DFT (LDA) predicts that wurtzite BeO (remark: without LO-TO splitting) has a highest phonon wavenumber at q = 0 (without LO–TO splitting) of 895 1/cm. Experimentally, it has a highest zone-centre phonon of 1097 cm⁻¹ (bromellite, Raman).

DFT-PBEsol predicts that NpIr2Si2 (P4/nmm) (+1.5% uniaxial deformation along [001]) (remark: not the ground state; without LO-TO splitting) has a highest phonon wavenumber at q = 0 (without LO–TO splitting) of 449 1/cm.

DFT-PBEsol predicts that CdAl4Sb4Te (R3m) (remark: without LO-TO splitting) has a highest phonon wavenumber at q = 0 (without LO–TO splitting) of 326 1/cm.

PET-OMAD-S (machine-learned potential) predicts that Zr6PtSn (Pm-3) (remark: without LO-TO splitting) has a highest phonon wavenumber at q = 0 (without LO–TO splitting) of 225 1/cm.